Simulation summary

1. GaSbO<sub>4</sub> (gallium antimonate) in P2<sub>1</sub>/c: LDA cell volume V (Z = 2) 130.4 Å³
2. FeCrO<sub>3</sub> in Pnma: r²SCAN cell volume V (Z = 4) 213.0 Å³